Simulation summary

rhombohedral GaMo3C2 (R-3m, no. 166)
functional: r2SCAN meta-GGA
crystal density: 8.53 g/cc
energy above the lowest-energy combination of other phases: 189 meV/atom
cohesive energy: 5.80 eV per atom
density of states at the Fermi energy: 0.69 per eV per atom

Ge0.25As0.27Te0.48 glass
functional: r2SCAN with HSE06's shift
remark: a learned potential made the glass
refractive index at a wavelength of 1550 nm: 4.215

tetragonal In4Mg3La (P4/mmm, no. 123)
functional: r2SCAN meta-GGA
plasma frequency: 4.69 eV
rms electron group velocity at EF: 7.52 ×10⁵ m/s
λ × ρ0: 17.8 ×10⁻¹⁶ Ω m²
plasma frequency along the direction where it is lowest: 4.63 eV
ħω_p (max): 4.72 eV
ρλ product along the best axis: 17.4 ×10⁻¹⁶ Ω m²

tetragonal La4As3Se (I4/mmm, no. 139)
functional: r2SCAN+rVV10
spectral width of the indefinite-permittivity range: 0.00 eV
average interband ε₂ between 800 and 2500 nm: 0.71

triclinic In2ZnTeSe3 (P1, no. 1), Zn-site vacancy (VZn), Δμ at the growth limit of lowest defect ΔHf
functional: r2SCAN+rVV10 with HSE06 band edges
defect formation energy at the valence band maximum (q = +4): 2.83 eV
defect formation energy at the valence band maximum (q = +3): 2.42 eV
defect formation energy at the valence band maximum (q = +2): 1.92 eV
defect formation energy at the valence band maximum (q = +1): 1.88 eV
defect formation energy at the valence band maximum (q = 0): 1.87 eV
defect formation energy at the valence band maximum (q = -1): 2.15 eV

tetragonal ordered In0.5Al0.5N (I-42d, no. 122), N-site vacancy (VN)
functional: r2SCAN with HSE06 band edges
remark: further charges may be stable
unpaired electron number in the q = +3 state: 0.00
unpaired electron number in the q = +2 state: 1
unpaired electron number in the q = +1 state: 0.00

cubic calcium zirconium trioxide
functional: HISS
lowest optical phonon frequency at Γ (imaginary shown as negative): -164.8 cm-1

triclinic C19H14F2O5 (P-1, no. 2)
functional: r2SCAN+rVV10
calculated min. direct gap: 2.84 eV